- Tl$_2$PbI$_2$Br$_2$ (I4/mmm): r2SCAN+rVV10 energy spacing of the two uppermost valence bands 0.79 eV
- SrLuCuSe3 (Cmcm): r²SCAN energy spacing of the two uppermost valence bands 0.00 eV
- Na$_3$HfF$_7$ (Cm): r²SCAN energy spacing of the two uppermost valence bands 0.10 eV
- BaSrZrS$_4$ (I4mm): r2SCAN+rVV10 energy spacing of the two uppermost valence bands 0.20 eV
- silver tetrachlorogallate (AgGaCl$_4$) (I$\bar{4}$): r2SCAN+rVV10 energy spacing of the two uppermost valence bands 0.00 eV
- Hg$_3$GeO$_2$F$_6$ (P$\bar{3}$m1): r2SCAN+rVV10 energy spacing of the two uppermost valence bands 0.09 eV
- Na2ZnTi3O8 (R3m): r²SCAN energy spacing of the two uppermost valence bands 0.00 eV
- CsAs$_4$O$_6$Br (P6/mmm): r2SCAN+rVV10 energy spacing of the two uppermost valence bands 0.56 eV
- C$_5$H$_7$NO$_3$ (Fdd2): r2SCAN+rVV10 energy spacing of the two uppermost valence bands 0.00 eV
- MgGeSiO$_5$ (C2/c): r²SCAN energy spacing of the two uppermost valence bands 0.38 eV
- CeMgPa2O8 (I-4m2): r²SCAN energy spacing of the two uppermost valence bands 0.12 eV
- Mg$_8$Sn$_3$Ge (Pm$\bar{3}$m): r²SCAN energy spacing of the two uppermost valence bands 0.00 eV
- C$_6$H$_{16}$Cl$_6$HfN$_2$S$_2$ (P2$_1$/c): r2SCAN+rVV10 energy spacing of the two uppermost valence bands 0.00 eV
- Ga2TeSe2 (I41md): r2SCAN+rVV10 energy spacing of the two uppermost valence bands 0.00 eV
- In$_2$SnI$_2$Br$_2$ (C2/m): r2SCAN+rVV10 energy spacing of the two uppermost valence bands 0.90 eV
- barium zincate (BaZnO$_2$) (P3$_1$21): r²SCAN energy spacing of the two uppermost valence bands 0.00 eV
- SrCaTeSe (R3m): r2SCAN+rVV10 energy spacing of the two uppermost valence bands 0.00 eV
- LiBaBO$_3$ (P2$_1$/c): r²SCAN energy spacing of the two uppermost valence bands 0.00 eV
- Na3MoO3F3 (R3): r²SCAN energy spacing of the two uppermost valence bands 0.05 eV
- Pb2BrF3 (C2/m): r²SCAN energy spacing of the two uppermost valence bands 0.00 eV
- FrIBr$_2$ (R$\bar{3}$m): r2SCAN+rVV10 energy spacing of the two uppermost valence bands 0.15 eV
- HgNb2O6 (C2/m): r²SCAN energy spacing of the two uppermost valence bands 1.13 eV
- C12H8Cl5NO (P-1): r2SCAN+rVV10 energy spacing of the two uppermost valence bands 0.05 eV
- Li2Ba2AsP (P-6m2): r2SCAN+rVV10 energy spacing of the two uppermost valence bands 0.00 eV